Simulation summary

| compound | symmetry | case | method | result |
|---|---|---|---|---|
| tetragonal GePr5Si2 | I4/mcm | - | r2SCAN, with independent particles | 365 nm k value of the film 2.25; film n at 365 nm 2.61 |
| Ruddlesden-Popper strontium orthostannate | I4/mmm | Sr 3d5/2 photoelectron line | HSE | binding energy with respect to the top of the valence band 129.85 eV |